First-principles data

We ran PET-OMat-S (machine-learned potential) on tetragonal KSbTe2 (P4mm) and found that its atomic volume is 40.6 A^3/atom.